Within PBEsol, orthorhombic palladium(IV) fluoride (Fdd2) is found to have a unit cell volume of 510.3 Å³ and a number of formula units Z of 8.